Ba7Ag2Au2 (Imm2, no. 44) | r2SCAN | V/N 42.2 Å^3/atom
wurtzite InSb, Sb_In, growth conditions giving the lowest defect formation energy | r2SCAN+rVV10 with HSE06 band edges | defect formation energy of the +2 charge state for EF at the valence band edge 0.95 eV | defect formation energy of the +1 charge state for EF at the valence band edge 1.02 eV | defect formation energy of the 0 charge state for EF at the valence band edge 1.37 eV | defect formation energy of the -1 charge state for EF at the valence band edge 2.58 eV
IrZn3 (Pmmn) | r2SCAN | n(Ir 5d) per atom summed over filled states 8.6 | iridium 5d band centre (filled states only, Fermi level at zero) -2.73 eV | n(Zn 3d) per atom summed over filled states 10 | zinc 3d band centre (filled states only, Fermi level at zero) -7.64 eV
FeNbTe5 (P21/m, no. 11) | r2SCAN+rVV10 | highest spin moment in any atom-centred sphere 3.16 μ_B